r²SCAN+rVV10 run on LiAlH4 in Cmmm finished: scattering efficiency of the strongest Raman line between 1500 and 3000 cm⁻¹ = 731.9 10⁻⁹ per cm and steradian
r²SCAN+rVV10 run on SrRuH8 in P21/m finished: scattering efficiency of the strongest Raman line between 1500 and 3000 cm⁻¹ = 2054.1 10⁻⁹ per cm and steradian